## CoCu (P-6m2), (11-20) slab, film 7.4 angstroms in thickness
PBE results
N(E) within ~0.2 eV of E_F: 1.103 states/eV per atom
spin polarisation near the Fermi level: -69.66 %
maximum local spin moment: 1.847 Bohr magnetons

## SnGe (Pmma)
PBEsol results
remark: doubtful
N(E) within ~0.2 eV of E_F: 0.097 states/eV per atom

## PdNiSi₂ (P2₁), (001) slab, film 13.9 angstroms in thickness
r2SCAN results
N(E) within ~0.2 eV of E_F: 0.372 states/eV per atom

## Rb (Im-3m), +1.6% biaxial strain in the (111) plane
vdW-DF-cx results
N(E) within ~0.2 eV of E_F: 0.759 states/eV per atom
⟨v_F⟩: 8.102 10⁵ m/s
isotropically averaged Drude plasma energy: 4.336 eV
basal-plane Drude plasma energy ħω_p: 4.338 eV
bare c-axis plasma frequency ω_p,c: 4.333 eV
ρ_0λ averaged over transport directions: 22.19 10⁻¹⁶ Ω m²
expt.: unstrained Rb (Im-3m): plasma energy = 3.65 eV (from optical plasma edge, core polarisation neglected)

## SnP3 (R-3m)
PBE+rVV10L results
N(E) within ~0.2 eV of E_F: 0.236 states/eV per atom

## Ni3CuIn2 (P-6m2)
PBEsol results
N(E) within ~0.2 eV of E_F: 0.489 states/eV per atom
G_Hill: 56.13 GPa
Young's modulus E in the Hill approximation: 146.9 GPa
C11: 217.9 GPa
C12: 97.72 GPa
C13: 75.05 GPa

## NaAlSi (P4/nmm), -2% biaxial strain in the (001) plane
PBEsol results
N(E) within ~0.2 eV of E_F: 0.172 states/eV per atom
isotropically averaged Drude plasma energy: 1.824 eV
basal-plane Drude plasma energy ħω_p: 2.210 eV
bare c-axis plasma frequency ω_p,c: 0.462 eV
ρ_0λ averaged over transport directions: 58.92 10⁻¹⁶ Ω m²
resistivity–mean free path product in the basal plane: 41.05 10⁻¹⁶ Ω m²

## L12 Pt₃In
PBE results
N(E) within ~0.2 eV of E_F: 0.736 states/eV per atom
⟨v_F⟩: 3.997 10⁵ m/s

## antifluorite Mg₂Sn, at p = 1.5 GPa
LDA results
N(E) within ~0.2 eV of E_F: 0.066 states/eV per atom

## hexagonal PdTe
PBEsol results
N(E) within ~0.2 eV of E_F: 0.488 states/eV per atom
⟨v_F⟩: 6.029 10⁵ m/s
isotropically averaged Drude plasma energy: 5.969 eV
basal-plane Drude plasma energy ħω_p: 5.438 eV
bare c-axis plasma frequency ω_p,c: 6.909 eV
ρ_0λ averaged over transport directions: 9.357 10⁻¹⁶ Ω m²

## Bi3N4, sheet, two layers, turned 180°, N over N
PBE results
N(E) within ~0.2 eV of E_F: 0.449 states/eV per atom

## TiMoN₂ (P-6m2)
PBEsol results
N(E) within ~0.2 eV of E_F: 0.579 states/eV per atom
⟨v_F⟩: 2.711 10⁵ m/s
G_Hill: 174.8 GPa
Young's modulus E in the Hill approximation: 445.8 GPa
C11: 583.5 GPa
C12: 214.0 GPa